Calculated properties

[r2SCAN meta-GGA] RbGaH2 (Pnma), at 300 K: cubic-to-harmonic force ratio in percent at classical thermal displacements = 22
[r2SCAN+rVV10] hexagonal Ba2Mg2As2O (P6_3/mmc), 300 K: cubic-to-harmonic force ratio in percent at classical thermal displacements = 17, Γ_4ph as a percentage of Γ_total for heat-carrying phonons = 8, off-diagonal contribution to lattice thermal conductivity in percent = 2
[r2SCAN meta-GGA] trigonal BaTiTeO6 (P-31c), 600 K: cubic-to-harmonic force ratio in percent at classical thermal displacements = 20, Γ_4ph as a percentage of Γ_total for heat-carrying phonons = 11, off-diagonal contribution to lattice thermal conductivity in percent = 16
[r2SCAN meta-GGA] hexagonal SrScSi4N7 (P6_3mc), 300 K: cubic-to-harmonic force ratio in percent at classical thermal displacements = 12, Γ_4ph as a percentage of Γ_total for heat-carrying phonons = 9, off-diagonal contribution to lattice thermal conductivity in percent = 3
[r2SCAN meta-GGA] Sr3BN3 (P4/mmm), at 300 K: cubic-to-harmonic force ratio in percent at classical thermal displacements = 17, Γ_4ph as a percentage of Γ_total for heat-carrying phonons = 14, off-diagonal contribution to lattice thermal conductivity in percent = 3
[r2SCAN meta-GGA] SbB3O6 (C2), at 600 K: cubic-to-harmonic force ratio in percent at classical thermal displacements = 17
[r2SCAN+U] triclinic PrMnGeO5 (P-1), 600 K: cubic-to-harmonic force ratio in percent at classical thermal displacements = 21, Γ_4ph as a percentage of Γ_total for heat-carrying phonons = 9, off-diagonal contribution to lattice thermal conductivity in percent = 20
[r2SCAN+rVV10] cubic Y2MnSe4 (Fd-3m), 300 K: cubic-to-harmonic force ratio in percent at classical thermal displacements = 20, Γ_4ph as a percentage of Γ_total for heat-carrying phonons = 9, off-diagonal contribution to lattice thermal conductivity in percent = 5
[r2SCAN+U] trigonal YCrTeO6 (P-31c), 300 K: cubic-to-harmonic force ratio in percent at classical thermal displacements = 13, Γ_4ph as a percentage of Γ_total for heat-carrying phonons = 3, off-diagonal contribution to lattice thermal conductivity in percent = 2
[r2SCAN meta-GGA] tetragonal Sr2Cu3O4Cl2 (I4/mmm), 600 K: cubic-to-harmonic force ratio in percent at classical thermal displacements = 28, Γ_4ph as a percentage of Γ_total for heat-carrying phonons = 16, off-diagonal contribution to lattice thermal conductivity in percent = 18
[r2SCAN+U] tetragonal BaYCuCoO5 (P4mm), 600 K: cubic-to-harmonic force ratio in percent at classical thermal displacements = 28, Γ_4ph as a percentage of Γ_total for heat-carrying phonons = 12, off-diagonal contribution to lattice thermal conductivity in percent = 18
[r2SCAN meta-GGA] Ru7IrO16 (Immm), at 600 K: cubic-to-harmonic force ratio in percent at classical thermal displacements = 18, Γ_4ph as a percentage of Γ_total for heat-carrying phonons = 6